HgCu<sub>2</sub>Bi (space group Pmmn)
functional: WC
DOS within ~0.2 eV of E<sub>F</sub>: 0.340 states/eV per atom

Ge<sub>8</sub>SiC (space group Imm2)
functional: mBEEF
DOS within ~0.2 eV of E<sub>F</sub>: 0.033 states/eV per atom

Fe3Co (space group P4/nmm), (100) surface, 7.0 Å film
functional: DFT-r2SCAN
DOS within ~0.2 eV of E<sub>F</sub>: 0.619 states/eV per atom
spin polarisation in the vicinity of the Fermi level: -49.90 %
maximum atom-resolved spin moment: 3.240 μB

Ba<sub>2</sub>YZrO<sub>6</sub> (space group C2/m)
functional: DFT-HSE06
DOS within ~0.2 eV of E<sub>F</sub>: 0.719 states/eV per atom

Pb<sub>3</sub>Bi<sub>4</sub> (space group P-43m), P = 2 GPa
functional: DFT-r2SCAN
DOS within ~0.2 eV of E<sub>F</sub>: 0.299 states/eV per atom

PtNiGeSi (space group Pmm2), P = 2.5 GPa
functional: WC
DOS within ~0.2 eV of E<sub>F</sub>: 0.245 states/eV per atom
mean magnitude of the group velocity on the Fermi surface: 6.095 10⁵ m/s

TaPtS<sub>2</sub>Se<sub>2</sub> (space group P2/m), P = 2 GPa
functional: OFR2
DOS within ~0.2 eV of E<sub>F</sub>: 0.538 states/eV per atom

Sc<sub>5</sub>FeAg<sub>4</sub> (space group P4/mmm)
functional: rev-vdW-DF2
DOS within ~0.2 eV of E<sub>F</sub>: 0.867 states/eV per atom

Ni<sub>2</sub>CuAl<sub>3</sub> (space group Cmmm)
functional: r²SCAN+rVV10
DOS within ~0.2 eV of E<sub>F</sub>: 0.257 states/eV per atom

Y2PdSn (space group Amm2), on the lattice of Y2PdGe
functional: SCAN
DOS within ~0.2 eV of E<sub>F</sub>: 0.535 states/eV per atom
mean magnitude of the group velocity on the Fermi surface: 3.508 10⁵ m/s

Fe<sub>2</sub>PtAl<sub>3</sub> (space group P4/mmm)
functional: DFT-HSE06
DOS within ~0.2 eV of E<sub>F</sub>: 0.237 states/eV per atom
spin polarisation in the vicinity of the Fermi level: 5.98 %
maximum atom-resolved spin moment: 0.060 μB

MgNi<sub>2</sub>Ga, (110) thin film, ca. 8 Å thick, outermost gallium exchanged for indium
functional: DFT-r2SCAN
remark: doubtful
DOS within ~0.2 eV of E<sub>F</sub>: 0.454 states/eV per atom

NbRuCu<sub>2</sub> (space group P4/mmm), cell parameters taken from NbRuIr<sub>2</sub>
functional: DFT-PBEsol
DOS within ~0.2 eV of E<sub>F</sub>: 0.713 states/eV per atom
mean magnitude of the group velocity on the Fermi surface: 3.409 10⁵ m/s
isotropically averaged Drude plasma energy: 4.439 eV
in-plane Drude plasma frequency: 4.950 eV
intraband plasma energy for polarisation parallel to the c axis: 3.179 eV
direction-averaged ρλ: 10.74 10⁻¹⁶ Ω m²

Au<sub>2</sub>In<sub>2</sub>SnSb (space group P-4m2)
functional: HISS
DOS within ~0.2 eV of E<sub>F</sub>: 0.329 states/eV per atom

(100)-oriented Sr<sub>2</sub>InSn surface (space group P2<sub>1</sub>/m), film 12.5 angstroms in thickness
functional: r²SCAN+SOC
DOS within ~0.2 eV of E<sub>F</sub>: 0.606 states/eV per atom

BaSr<sub>2</sub>Mg (space group P4mm), cell parameters taken from BaSr<sub>2</sub>Zn
functional: DFT-HSE06
DOS within ~0.2 eV of E<sub>F</sub>: 1.074 states/eV per atom
mean magnitude of the group velocity on the Fermi surface: 2.250 10⁵ m/s

MoFeIr<sub>2</sub> (space group P4/mmm)
functional: DFT-r2SCAN
DOS within ~0.2 eV of E<sub>F</sub>: 0.633 states/eV per atom
mean magnitude of the group velocity on the Fermi surface: 4.308 10⁵ m/s

Hf<sub>2</sub>InN (space group P6<sub>3</sub>/mmc), +3% (11-20) biaxial strain
functional: DFT-PBEsol
DOS within ~0.2 eV of E<sub>F</sub>: 0.369 states/eV per atom
ΔE vs. the undeformed cell: 27.59 meV per atom
mean in-plane normal stress in the tension-positive convention: 8.512 GPa

Nb<sub>3</sub>GaN (space group Cmcm), +1.6% (001) biaxial strain
functional: DFT-r2SCAN
DOS within ~0.2 eV of E<sub>F</sub>: 0.469 states/eV per atom
ΔE vs. the undeformed cell: 8.399 meV per atom
mean in-plane normal stress in the tension-positive convention: 5.640 GPa

(110)-oriented ZrIrCuAl surface (space group F-43m), film 4.4 angstroms in thickness
functional: DFT-HSE06
DOS within ~0.2 eV of E<sub>F</sub>: 0.657 states/eV per atom

Ge3S4Te2 (space group P3m1), on the lattice of Sn3S4Te2
functional: vdW-DF3-opt2
DOS within ~0.2 eV of E<sub>F</sub>: 0.511 states/eV per atom

In<sub>2</sub>Al<sub>3</sub>N<sub>3</sub>P<sub>2</sub> (space group R3m), cell parameters taken from Ga<sub>2</sub>Al<sub>3</sub>N<sub>3</sub>P<sub>2</sub>
functional: DFT-HSE06
DOS within ~0.2 eV of E<sub>F</sub>: 0.069 states/eV per atom

Sc<sub>3</sub>FeIn (space group Pm-3m)
functional: DFT-r2SCAN
DOS within ~0.2 eV of E<sub>F</sub>: 0.807 states/eV per atom
G<sub>Hill</sub>: 26.10 GPa
Young's modulus E in the Hill approximation: 69.58 GPa
single-crystal elastic constant C11: 99.54 GPa
single-crystal elastic constant C12: 54.59 GPa
single-crystal elastic constant C44: 28.83 GPa

(100)-oriented Ir<sub>3</sub>Co surface (space group Imm2), film 4.0 angstroms in thickness
functional: BEEF-vdW
DOS within ~0.2 eV of E<sub>F</sub>: 1.706 states/eV per atom
spin polarisation in the vicinity of the Fermi level: -17.03 %
maximum atom-resolved spin moment: 1.902 μB

InGa2AsBi2 (space group I-4m2)
functional: DFT-r2SCAN
DOS within ~0.2 eV of E<sub>F</sub>: 0.063 states/eV per atom

Sc<sub>2</sub>Ga<sub>3</sub> (space group Immm), +1.5% (100) biaxial strain
functional: DFT-r2SCAN
DOS within ~0.2 eV of E<sub>F</sub>: 0.642 states/eV per atom
ΔE vs. the undeformed cell: 4.000 meV per atom
mean in-plane normal stress in the tension-positive convention: 2.376 GPa

Ni<sub>3</sub>InAl<sub>2</sub> (space group P4/mmm)
functional: r²SCAN+rVV10
DOS within ~0.2 eV of E<sub>F</sub>: 0.354 states/eV per atom

Sr<sub>2</sub>Ca (space group R-3m)
functional: OFR2
DOS within ~0.2 eV of E<sub>F</sub>: 1.449 states/eV per atom
mean magnitude of the group velocity on the Fermi surface: 2.998 10⁵ m/s

Ta<sub>3</sub>Al<sub>5</sub> (space group Fmm2)
functional: HSEsol
DOS within ~0.2 eV of E<sub>F</sub>: 0.443 states/eV per atom

ZrTaWMo (space group Pm)
functional: r²SCAN+rVV10
DOS within ~0.2 eV of E<sub>F</sub>: 0.965 states/eV per atom
mean magnitude of the group velocity on the Fermi surface: 4.414 10⁵ m/s

Ti<sub>4</sub>Nb<sub>3</sub> (space group I4/mmm)
functional: OFR2
DOS within ~0.2 eV of E<sub>F</sub>: 1.814 states/eV per atom

PtNi<sub>3</sub> (space group R-3m), sheared by +3% between the [1-100] and [0001] axes
functional: vdW-DF2
DOS within ~0.2 eV of E<sub>F</sub>: 1.698 states/eV per atom
mean magnitude of the group velocity on the Fermi surface: 2.460 10⁵ m/s
spin polarisation in the vicinity of the Fermi level: -75.72 %
maximum atom-resolved spin moment: 0.706 μB
ΔE vs. the undeformed cell: 2.351 meV per atom
shear stress τ: 1.871 GPa